Simulation summary

## thio-LISICON Li₄GeS₄
HSEsol results
unit cell volume: 652.7 Å³
number of atoms in the cell: 36
volume per atom: 18.13 Å³

## trigonal HfTi₂C₂ (space group P3m1)
PBEsol results
volume of the unit cell: 130.4 Å³
number of atoms in the cell: 10
volume per atom: 13.04 Å³

## monoclinic niobium oxide dichloride (space group C2/m)
r2SCAN+D3(BJ) results
cell volume (16 atoms): 319.5 Å³

## monoclinic ZnCd₂WN₄ (space group Pc)
r2SCAN results
unit cell volume: 228.5 Å³
number of formula units Z: 2

## Ca6MnAl(BO3)6 (space group P-1)
r2SCAN+U results
unit cell volume: 334.7 Å³
number of atoms in the cell: 32
volume per atom: 10.46 Å³

## orthorhombic Li₃Ta₂NbCo₃Al₃ (space group Imm2)
PET-OMat-S+D3(BJ) (machine-learned potential) results
cell volume V (24 atoms): 304.6 Å³

## Sr4SeTe3 (space group Cmmm)
r2SCAN results
conventional cell volume: 576.6 Å³
number of formula units Z: 2

## La2Cu2In (space group Immm)
r2SCAN results
conventional cell volume: 238.8 Å³
number of atoms in the cell: 10
volume per atom: 23.88 Å³

## cubic lanthanum oxide
revTPSS results
cell volume: 1469 Å³
number of formula units Z: 16

## orthorhombic Sr₃Al₂Si₂ (space group Immm)
r2SCAN results
unit cell volume: 391.4 Å³
number of formula units Z: 2
volume per atom: 27.96 Å³

## tetragonal La₂Zn₃InGa₄ (space group P-4m2)
r2SCAN results
unit cell volume (Z = 1): 204.1 Å³

## triclinic Bi₇V₈WO₃₂ (space group P1)
r2SCAN results
cell volume: 642.2 Å³
number of atoms in the cell: 48

## triclinic RhSbO₃(TeO₃) (space group P1)
r2SCAN+rVV10 results
unit cell volume: 121.6 Å³
number of formula units Z: 1
volume per atom: 13.51 Å³

## NaCuFe2Te4 (space group Cm)
r2SCAN results
conventional cell volume: 482.6 Å³
number of formula units Z: 2

## SnWO5 (space group I4mm)
vdW-DF-cx results
unit cell volume (14 atoms): 265.3 Å³
volume per atom: 18.95 Å³

## cubic CsRbW₄O₁₂ (space group F-43m)
LDA results
volume of the unit cell: 1068 Å³
number of atoms in the cell: 72
volume per atom: 14.84 Å³

## cubic Zr₃GeO₈ (space group P-43m)
PBEsol results
volume of the conventional unit cell (Z = 1): 128.5 Å³

## hexagonal LiSrGa₄ (space group P-6m2)
r2SCAN results
unit-cell volume: 122.5 Å³
number of formula units Z: 1
volume per atom: 20.41 Å³

## monoclinic Zr₃CoSi₃ (space group C2/m)
PET-OMat-S (machine-learned potential) results
cell volume: 462.9 Å³
number of atoms in the cell: 28

## trigonal SrNiSeO₆ (space group P312)
LDA results
unit-cell volume (9 atoms): 106.3 Å³
volume per atom: 11.81 Å³

## Eu2(SO4)3 (space group C2)
r2SCAN results
unit cell volume: 618.8 Å³
number of formula units Z: 2
volume per atom: 18.20 Å³

## Li2ScBiTe4 (space group P2/m)
PBEsol results
volume of the conventional unit cell: 215.3 Å³
number of atoms in the cell: 8

## monoclinic Ra₂CaPuO₆ (space group C2/m)
r2SCAN results
cell volume (Z = 2): 333.2 Å³
volume per atom: 16.66 Å³

## Pb (space group Fm-3m)
EAM (force field) results
volume of the conventional unit cell (4 atoms): 121.2 Å³

## rhombohedral InGaS₂ (space group R3m)
PBE+D3(BJ) results
volume of the conventional unit cell (hexagonal axes, 12 atoms): 284.6 Å³

## tetragonal Cr₂RhCu (space group P4/mmm)
PET-OMat-S (machine-learned potential) results
volume of the unit cell: 49.06 Å³
number of atoms in the cell: 4

## tetragonal Sc₂AsSe (space group P4/mmm)
r2SCAN results
unit cell volume (Z = 1): 81.51 Å³

## orthorhombic CoGaSe₃ (space group Cmc2₁)
r2SCAN+rVV10 results
unit cell volume (40 atoms): 846.4 Å³

## vacancy-ordered double perovskite Rb2TiCl6 (space group Fm-3m)
PBE results
conventional cell volume (Z = 4): 1080 Å³

## rhombohedral SnSb₂Te₄ (space group R-3m)
rev-vdW-DF2 results
volume of the unit cell (hexagonal axes): 684.4 Å³
number of formula units Z: 3

## hexagonal Ta₄V₃ (space group P6/mmm)
r2SCAN results
unit-cell volume (Z = 1): 113.1 Å³
volume per atom: 16.16 Å³

## monoclinic Pb₃Sn₂HgSe₆ (space group C2/m)
PBEsol results
conventional cell volume: 641.1 Å³
number of atoms in the cell: 24